{"compound": "KNaIrBr6", "space_group": "P312, trigonal", "method": "r2SCAN+rVV10", "conventional cell volume (Z = 1) [Å³]": 285.9}
{"compound": "Y4B5C4", "space_group": "Immm, orthorhombic", "method": "r²SCAN", "conventional cell volume (26 atoms) [Å³]": 324.7}